Simulation summary

Within DFT (r2SCAN), HfZrAg2 in P4mm is found to have a magnetic moment of 0.00 μB per formula unit.
Pd₅Pt₃ in I-4m2 was studied in DFT (r2SCAN), where its magnetic moment equals 2.43 μB per formula unit.
Within r2SCAN+U+rVV10, CsK₂CrCl₈ in P2/m is found to have a magnetic moment of 2.13 μB per formula unit.
Hf₃N₄H in P4mm was studied in DFT (r2SCAN), where its magnetic moment equals 0.00 μB per formula unit.
Within DFT (r2SCAN), CuAlSiO4 in I-4 is found to have a magnetic moment of 0.00 μB per formula unit.
Within DFT (r2SCAN), Nd₆Mg₂₃ in Fm-3m (remark: 4f moments left out) is found to have a magnetic moment of 0.00 μB per formula unit.
MgCdSeS in P3m1 was studied in DFT (r2SCAN), where its magnetic moment equals 0.00 μB per formula unit.
CoPd2 in Immm was studied in DFT (PBEsol), where its magnetic moment equals 2.64 μB per formula unit.
Fe₃CoMn₂ in P4/mmm was studied in DFT (LDA), where its magnetic moment equals 0.00 μB per formula unit.
AuVSe₃ in P2/m was studied in r2SCAN+rVV10 (remark: the magnetic order is undecided), where its magnetic moment equals 1.12 μB per formula unit.
Cs₂KGdAt₆ in Fm-3m was studied in r2SCAN+rVV10, where its magnetic moment equals 7.0 μB per formula unit.
IrAuF₆ in R-3 was studied in TM (remark: another spin order may be lower), where its magnetic moment equals 2.00 μB per formula unit.
PtIn₆Ga₂O₈ in Fm-3m was studied in DFT (r2SCAN), where its magnetic moment equals 0.00 μB per formula unit.
Cs₄CoNiP₄ in C2/m was studied in r2SCAN+rVV10, where its magnetic moment equals 0.00 μB per formula unit.
Bi5CoFe4O15 in P1 was studied in r2SCAN+U, where its magnetic moment equals 0.00 μB per formula unit.
Within DFT (LDA), MnPd5 in Cmmm is found to have a magnetic moment of 4.54 μB per formula unit.